DFT results

At the r²SCAN level, Y₂Sr₃Sb₄ [R3, No. 146] shows a conventional cell volume (hexagonal axes) of 2703 Å³ and a number of formula units Z of 9.
At the PBE level, SnRh₂Sc [Fm3̄m, No. 225] shows a conventional cell volume (16 atoms) of 268.5 Å³.
According to r2SCAN+D3(BJ), W₂VS₆ [Cm, No. 8] has a conventional cell volume (18 atoms) of 315.2 Å³.
According to r²SCAN, Li₂H₄S₃ [C2, No. 5] has a conventional cell volume of 295.9 Å³ and a number of formula units Z of 2.
According to r2SCAN+rVV10, ZnO [P4₂/mnm, No. 136] has a conventional cell volume of 97.76 Å³ and a number of formula units Z of 4.
At the r²SCAN level, AlPt₉V₂ [P4/mmm, No. 123] shows a conventional cell volume of 177.2 Å³ and a number of atoms in the cell of 12.
According to rVV10, Pb₇SiC₄ [P3m1, No. 156] has a conventional cell volume of 304.7 Å³, a number of atoms in the cell of 12 and a volume per atom of 25.39 Å³.
At the MACE-MPA-0 (machine-learned potential) level, Rb2CdGeO4 [I-4] shows a conventional cell volume of 302.4 Å³ and a number of formula units Z of 2.